Computed values

[r2SCAN meta-GGA] GaZn2SbO6 (R3), at 600 K: frequency below which phonons contribute 50% of κL in 100 nm grains = 81 cm-1, frequency below which phonons contribute 90% of κL in 100 nm grains = 271 cm-1
[r²SCAN+rVV10] r-BS, at 600 K: frequency below which phonons contribute 50% of κL in 100 nm grains = 190 cm-1, frequency below which phonons contribute 90% of κL in 100 nm grains = 326 cm-1
[r2SCAN meta-GGA] CeN (Fm-3m), at 300 K: frequency below which phonons contribute 50% of κL in 100 nm grains = 105 cm-1, frequency below which phonons contribute 90% of κL in 100 nm grains = 274 cm-1
[r²SCAN+U] Mn2MgO4 (Imma), at 300 K: frequency below which phonons contribute 50% of κL in 100 nm grains = 113 cm-1, frequency below which phonons contribute 90% of κL in 100 nm grains = 304 cm-1
[r2SCAN meta-GGA] SrGeOS (Pbcm), at 600 K: frequency below which phonons contribute 50% of κL in 100 nm grains = 60 cm-1, frequency below which phonons contribute 90% of κL in 100 nm grains = 186 cm-1
[r2SCAN meta-GGA] SrZrSi3O9 (P-6c2), at 600 K: frequency below which phonons contribute 50% of κL in 100 nm grains = 74 cm-1, frequency below which phonons contribute 90% of κL in 100 nm grains = 429 cm-1
[r2SCAN meta-GGA] Pr(SO4)(OH) (P21/c), at 300 K: frequency below which phonons contribute 50% of κL in 100 nm grains = 61 cm-1, frequency below which phonons contribute 90% of κL in 100 nm grains = 177 cm-1
[r²SCAN+rVV10] Mg4RbSb3 (P4/mmm), at 300 K: frequency below which phonons contribute 50% of κL in 100 nm grains = 63 cm-1, frequency below which phonons contribute 90% of κL in 100 nm grains = 237 cm-1
[r2SCAN meta-GGA] AlMgY3S7 (P63), at 600 K: frequency below which phonons contribute 50% of κL in 100 nm grains = 48 cm-1, frequency below which phonons contribute 90% of κL in 100 nm grains = 190 cm-1
[r2SCAN meta-GGA] TiCa2O4 (Fddd), at 300 K: frequency below which phonons contribute 50% of κL in 100 nm grains = 93 cm-1, frequency below which phonons contribute 90% of κL in 100 nm grains = 252 cm-1
[r2SCAN meta-GGA] SrBa2O3 (Fddd), at 300 K: frequency below which phonons contribute 50% of κL in 100 nm grains = 54 cm-1, frequency below which phonons contribute 90% of κL in 100 nm grains = 298 cm-1
[r²SCAN+rVV10] GdCsS2 (P63/mmc), at 300 K: frequency below which phonons contribute 50% of κL in 100 nm grains = 59 cm-1, frequency below which phonons contribute 90% of κL in 100 nm grains = 113 cm-1
[r²SCAN+U] Co2SrO4 (P21/m), at 300 K: frequency below which phonons contribute 50% of κL in 100 nm grains = 151 cm-1, frequency below which phonons contribute 90% of κL in 100 nm grains = 349 cm-1
[r2SCAN meta-GGA] Ta3GdO9 (C2/m), at 600 K: frequency below which phonons contribute 50% of κL in 100 nm grains = 72 cm-1, frequency below which phonons contribute 90% of κL in 100 nm grains = 465 cm-1
[r²SCAN+rVV10] Cu2MgSnTe4 (P-42m), at 300 K: frequency below which phonons contribute 50% of κL in 100 nm grains = 43 cm-1, frequency below which phonons contribute 90% of κL in 100 nm grains = 85 cm-1
[r²SCAN+rVV10] Ba6SeS5 (C2/m), at 600 K: frequency below which phonons contribute 50% of κL in 100 nm grains = 49 cm-1, frequency below which phonons contribute 90% of κL in 100 nm grains = 96 cm-1
[r2SCAN meta-GGA] VSrKO4 (P212121), at 600 K: frequency below which phonons contribute 50% of κL in 100 nm grains = 59 cm-1
[r2SCAN meta-GGA] Sr3GeO5 (P4/ncc), at 600 K: frequency below which phonons contribute 50% of κL in 100 nm grains = 61 cm-1, frequency below which phonons contribute 90% of κL in 100 nm grains = 195 cm-1
[r²SCAN+U] CsCrV2O7 (P2/c), at 300 K: frequency below which phonons contribute 50% of κL in 100 nm grains = 88 cm-1, frequency below which phonons contribute 90% of κL in 100 nm grains = 330 cm-1
[r2SCAN meta-GGA] YBS3 (P21/c), at 300 K: frequency below which phonons contribute 50% of κL in 100 nm grains = 57 cm-1, frequency below which phonons contribute 90% of κL in 100 nm grains = 151 cm-1
[r2SCAN meta-GGA] CuSeO4 (Pnma), at 600 K: frequency below which phonons contribute 50% of κL in 100 nm grains = 62 cm-1, frequency below which phonons contribute 90% of κL in 100 nm grains = 261 cm-1
[r2SCAN meta-GGA] SnFeMnTa (F-43m), at 300 K: frequency below which phonons contribute 50% of κL in 100 nm grains = 83 cm-1, frequency below which phonons contribute 90% of κL in 100 nm grains = 137 cm-1
[r2SCAN meta-GGA] Ca2O2F2 (C2/m), at 300 K: frequency below which phonons contribute 50% of κL in 100 nm grains = 143 cm-1, frequency below which phonons contribute 90% of κL in 100 nm grains = 268 cm-1
[r2SCAN meta-GGA] Sc2O3 (R-3c), at 600 K: frequency below which phonons contribute 50% of κL in 100 nm grains = 128 cm-1, frequency below which phonons contribute 90% of κL in 100 nm grains = 327 cm-1
[r²SCAN+U] SrFe3O13P3 (P21/m), at 300 K: frequency below which phonons contribute 50% of κL in 100 nm grains = 66 cm-1, frequency below which phonons contribute 90% of κL in 100 nm grains = 218 cm-1
[r²SCAN+U] Mo2O3 (R-3c), at 300 K: frequency below which phonons contribute 50% of κL in 100 nm grains = 104 cm-1, frequency below which phonons contribute 90% of κL in 100 nm grains = 216 cm-1
[r2SCAN meta-GGA] CaAsP2 (P-1), at 300 K: frequency below which phonons contribute 50% of κL in 100 nm grains = 71 cm-1, frequency below which phonons contribute 90% of κL in 100 nm grains = 152 cm-1
[r²SCAN+U] NiHo2B4O10 (P21/c), at 600 K: frequency below which phonons contribute 50% of κL in 100 nm grains = 86 cm-1, frequency below which phonons contribute 90% of κL in 100 nm grains = 680 cm-1
[r²SCAN+U+rVV10] Mg3CoCl8 (R-3m), at 600 K: frequency below which phonons contribute 50% of κL in 100 nm grains = 63 cm-1, frequency below which phonons contribute 90% of κL in 100 nm grains = 151 cm-1
[r2SCAN meta-GGA] beta-YF3-type YbF3, at 600 K: frequency below which phonons contribute 50% of κL in 100 nm grains = 63 cm-1, frequency below which phonons contribute 90% of κL in 100 nm grains = 201 cm-1
[r²SCAN+rVV10] Sr3SbN (P63/mmc), at 300 K: frequency below which phonons contribute 50% of κL in 100 nm grains = 69 cm-1, frequency below which phonons contribute 90% of κL in 100 nm grains = 341 cm-1
[r2SCAN meta-GGA] InSbS4 (Imma), at 300 K: frequency below which phonons contribute 50% of κL in 100 nm grains = 50 cm-1, frequency below which phonons contribute 90% of κL in 100 nm grains = 155 cm-1